Computed values

B migration by the interstitial mechanism in SrTiO3 (tetragonal, charge +3) was studied in hybrid DFT (HSE06) (remark: this method missed its lab check), where its migration barrier (in all three dimensions) equals 1.88 eV. Barium-site erbium in NbAlBaO₅ (space group C2/c, No. 15) (in the growth limit that most favours this defect) was studied in r2SCAN with HSE06 band edges (remark: further charges may be stable), where its formation energy with Fermi level in mid gap equals -1.11 eV. Within r2SCAN+rVV10 with HSE06 band edges, a hafnium monovacancy in Hf₂TeS₆ (space group C2/m, No. 12) (in the growth limit that most favours this defect) is found to have a formation energy with Fermi level at valence band top (charge +2) of 0.90 eV, a formation energy with Fermi level at valence band top (charge +1) of 1.28 eV, a formation energy with Fermi level at valence band top (charge 0) of 1.33 eV, a formation energy with Fermi level at valence band top (charge -1) of 2.82 eV and a formation energy with Fermi level at valence band top (charge -2) of 3.86 eV. InZr₂ScB (space group P4/mmm, No. 123) was studied in DFT (r2SCAN), where its mean Bader basin volume (Sc) equals 12.0 Å³, its mean Bader basin volume (Zr) equals 17.1 Å³, its mean Bader basin volume (In) equals 36.3 Å³ and its mean Bader basin volume (B) equals 18.5 Å³. Within DFT (r2SCAN), Er2ReC2 (space group Pnma) is found to have a bulk modulus of 137 GPa. Within r2SCAN+rVV10, SeS (space group P2₁2₁2₁, No. 19) is found to have a hole mass (along b) of 0.95 m_e, a hole mass (along a) of 1.3 m_e and a hole mass (along c) of 7.6 m_e. VTa₂MoC₂ (space group Pm, No. 6) was studied in DFT (r2SCAN), where its phonon-limited resistivity at 300 K equals 23 μΩ cm. CoP₂O₆ (space group C2/c, No. 15) (T = 300 K) was studied in r2SCAN+U, where its lattice thermal conductivity equals 5.2 W/(m K), its isotopically pure lattice thermal conductivity equals 5.2 W/(m K), its lattice thermal conductivity in 100 nm grains equals 4.2 W/(m K), its lattice thermal diffusivity equals 2.3 mm²/s, its isochoric heat capacity equals 2.30 MJ/(m³ K) and its heat capacity weighted anharmonic linewidth percent of frequency equals 1.9. Sm₃NaGeS₇ (space group P6₃, No. 173) (T = 600 K) was studied in DFT (r2SCAN), where its cubic forces at classical thermal displacements percent of harmonic equals 24, its four phonon percent of heat carrying phonons scattering equals 9 and its tunnelling percent of conductivity equals 23. N-type carriers in antifluorite Mg₂Ge (space group Fm3̄m, No. 225) was studied in r2SCAN with spin–orbit coupling (remark: The undoped crystal's own electrons and holes change the coefficient by 10 μV/K or more up to 10¹⁹ per cm³ at 600 K and up to 10¹⁹ at 900 K, and the second set's often at heavier doping and lower temperature too. Those values hang on the gap, and on giving electrons and holes the same relaxation time. r2SCAN usually makes a gap too narrow. HSE06 gives these bands a gap of 0.44 eV), where its Seebeck coefficient at 600 K (doping 1e+18 per cm³) equals -208 μV/K, its Seebeck coefficient at 600 K (doping 1e+19 per cm³) equals -313 μV/K, its Seebeck coefficient at 600 K (doping 1e+20 per cm³) equals -152 μV/K and its Seebeck coefficient at 600 K (doping 1e+21 per cm³) equals -62 μV/K. Within hybrid DFT (HSE06), inverse spinel Mn₂NiO₄ (space group Imma, No. 74) is found to have a computed band gap of 1.4 eV. AlZn₂Hf₃ (space group P4/mmm, No. 123) was studied in DFT (r2SCAN), where its computed band gap equals 0.0 eV. Within r2SCAN with spin–orbit coupling, BeMgSi₂P₄ (space group I4̄, No. 82) is found to have a undoped conductivity over relaxation time (a, 900 K) of 0.00068 ×10¹⁸ per Ω m s and a undoped conductivity over relaxation time (c, 900 K) of 0.00053 ×10¹⁸ per Ω m s. Within vdW-DF-cx, WTiSi₄ (space group P4/nmm, No. 129) (remark: doubtful: it includes the strain energy of another functional's geometry) is found to have a formation energy of -0.4 eV per atom. Within r2SCAN+rVV10, rhombohedral LaAlO₃(101̄4) on top of cubic SiGe(110) is found to have a work of separation of 2.06 J/m², a shortest distance across of 1.74 Å and an interface dipole of -2.60 eV. Within r2SCAN+rVV10, Y₂O₃-doped ZrO₂ glass (22 mol% Y₂O₃) (remark: a learned potential made the glass) is found to have an electronic dielectric constant of 4.47 and a static dielectric constant of 23.5.